DFT results

Calculations on HfBe (space group Cmcm, No. 63) with r2SCAN meta-GGA yield a Be quadrupolar coupling magnitude of 0.450 MHz and a maximum beryllium nuclear quadrupole resonance (NQR) frequency of 0.225 MHz. With r2SCAN meta-GGA, we obtain for TiNb$_{14}$Cr (space group Cmmm, No. 65) a Cr quadrupolar coupling magnitude of 1.47 MHz and a maximum chromium nuclear quadrupole resonance (NQR) frequency of 0.772 MHz. Calculations on Li$_2$TcGaH$_6$ (space group Cm, No. 8) with r2SCAN meta-GGA yield a Tc quadrupolar coupling magnitude of 13.4 MHz, a maximum technetium nuclear quadrupole resonance (NQR) frequency of 2.16 MHz, a main component V$_{zz}$ of the EFG tensor at Ga of -27.0 ×10²¹ V/m², an electric field gradient asymmetry η at the gallium nucleus of 0.04, a Ga quadrupolar coupling magnitude of 111 MHz and a maximum gallium nuclear quadrupole resonance (NQR) frequency of 55.7 MHz. With r2SCAN meta-GGA, we obtain for TiV$_2$Ru$_3$ (space group P4/mmm, No. 123) a V quadrupolar coupling magnitude of 0.559 MHz and a maximum vanadium nuclear quadrupole resonance (NQR) frequency of 0.120 MHz. With r2SCAN meta-GGA, we obtain for CsPtIO6 (space group P312) an I quadrupolar coupling magnitude of 136 MHz, a maximum iodine nuclear quadrupole resonance (NQR) frequency of 40.7 MHz, a main component V$_{zz}$ of the EFG tensor at O of -15.0 ×10²¹ V/m², an electric field gradient asymmetry η at the oxygen nucleus of 0.73, an O quadrupolar coupling magnitude of 9.28 MHz and a maximum oxygen nuclear quadrupole resonance (NQR) frequency of 2.57 MHz. With r2SCAN meta-GGA, we obtain for ScMg2Ir2 (space group Cmmm) a Mg quadrupolar coupling magnitude of 6.00 MHz and a maximum magnesium nuclear quadrupole resonance (NQR) frequency of 1.74 MHz. Calculations on Y$_6$Ge$_2$SbSe$_3$ (space group C2/m, No. 12) with r2SCAN+rVV10 yield a Sb quadrupolar coupling magnitude of 27.4 MHz and a maximum antimony nuclear quadrupole resonance (NQR) frequency of 8.08 MHz. Calculations on Zn$_6$InGa$_8$ (space group R$\bar{3}$, No. 148) with r2SCAN meta-GGA yield an In quadrupolar coupling magnitude of 126 MHz and a maximum indium nuclear quadrupole resonance (NQR) frequency of 21.0 MHz. Calculations on C20O2I2F8 (space group P21/c) with r2SCAN+rVV10 yield an I quadrupolar coupling magnitude of 2028 MHz and a maximum iodine nuclear quadrupole resonance (NQR) frequency of 600 MHz. Calculations on Ti2Co2PdAl5 (space group P4/mbm) with r2SCAN meta-GGA yield a Co quadrupolar coupling magnitude of 43.7 MHz, a maximum cobalt nuclear quadrupole resonance (NQR) frequency of 8.95 MHz, a main component V$_{zz}$ of the EFG tensor at Pd of 2.15 ×10²¹ V/m², an electric field gradient asymmetry η at the palladium nucleus of 0.00, a Pd quadrupolar coupling magnitude of 34.4 MHz and a maximum palladium nuclear quadrupole resonance (NQR) frequency of 10.3 MHz. Calculations on Sr$_3$Ir$_4$Ga$_4$ (space group I$\bar{4}$3m, No. 217) with r2SCAN meta-GGA yield a Ga quadrupolar coupling magnitude of 45.4 MHz and a maximum gallium nuclear quadrupole resonance (NQR) frequency of 22.7 MHz. With r2SCAN+rVV10, we obtain for C$_{12}$H$_{24}$Cl$_2$CuMn$_2$N$_4$O$_8$ (space group P$\bar{1}$, No. 2) a Mn quadrupolar coupling magnitude of 41.5 MHz, a maximum manganese nuclear quadrupole resonance (NQR) frequency of 12.5 MHz, a main component V$_{zz}$ of the EFG tensor at Cl of 3.04 ×10²¹ V/m², an electric field gradient asymmetry η at the chlorine nucleus of 0.78, a Cl quadrupolar coupling magnitude of 6.00 MHz and a maximum chlorine nuclear quadrupole resonance (NQR) frequency of 3.29 MHz. With r2SCAN meta-GGA, we obtain for Mg14NbSb (space group Amm2) a Sb quadrupolar coupling magnitude of 123 MHz and a maximum antimony nuclear quadrupole resonance (NQR) frequency of 36.6 MHz. With r2SCAN meta-GGA, we obtain for wurtzite GaAs (space group P63mc) an As quadrupolar coupling magnitude of 7.66 MHz and a maximum arsenic nuclear quadrupole resonance (NQR) frequency of 3.83 MHz. With r2SCAN meta-GGA, we obtain for Sr2Rh4GeAs3 (space group P-4m2) a Ge quadrupolar coupling magnitude of 49.7 MHz and a maximum germanium nuclear quadrupole resonance (NQR) frequency of 8.29 MHz. With r2SCAN+rVV10, we obtain for C$_{13}$H$_{20}$BrNO$_4$ (space group P$\bar{1}$, No. 2) a Br quadrupolar coupling magnitude of 506 MHz and a maximum bromine nuclear quadrupole resonance (NQR) frequency of 253 MHz. With r2SCAN+rVV10, we obtain for CrRuSb6 (space group C2/m) a Ru quadrupolar coupling magnitude of 27.5 MHz and a maximum ruthenium nuclear quadrupole resonance (NQR) frequency of 8.19 MHz. With r2SCAN meta-GGA, we obtain for PdCuSi (space group P4/nmm, No. 129) a Cu quadrupolar coupling magnitude of 6.53 MHz, a maximum copper nuclear quadrupole resonance (NQR) frequency of 3.26 MHz, a main component V$_{zz}$ of the EFG tensor at Si of -1.91 ×10²¹ V/m² and an electric field gradient asymmetry η at the silicon nucleus of 0.00. With r2SCAN+U, we obtain for NiPtNbO$_6$ (space group P4$_2$nm, No. 102) a Nb quadrupolar coupling magnitude of 21.3 MHz and a maximum niobium nuclear quadrupole resonance (NQR) frequency of 3.32 MHz. Calculations on MgInAlF$_6$ (space group P312, No. 149) with r2SCAN meta-GGA yield an In quadrupolar coupling magnitude of 58.9 MHz, a maximum indium nuclear quadrupole resonance (NQR) frequency of 9.82 MHz, a main component V$_{zz}$ of the EFG tensor at Al of 0.20 ×10²¹ V/m², an electric field gradient asymmetry η at the aluminum nucleus of 0.00, an Al quadrupolar coupling magnitude of 0.716 MHz and a maximum aluminum nuclear quadrupole resonance (NQR) frequency of 0.215 MHz.